Calculated properties

rhombohedral CuPd3Mg4GeSb3 in R3m; r2SCAN+rVV10; smallest principal value of ħω_p 4.75 eV; ratio of the second-largest to the largest principal plasma energy 0.95; solar-weighted absorptance of a planar surface 37 %; visible light transmittance of a film 10 nm thick 80 %; plasmonic quality factor −ε_1/ε_2 at 633 nm 1.40; reflectivity R(λ = 633 nm) 60 %